Computed values

Within HSE, MgCd4O5(110) (I4/mmm) (thickness t = 6.9 Å) is found to have a surface electron affinity of 3.94 eV.